Calculated properties

Compound  Space group  Method  Conventional cell volume [Å³]  Number of atoms in the cell
BaLuTe2  No. 123  DFT-PBEsol  133.8  4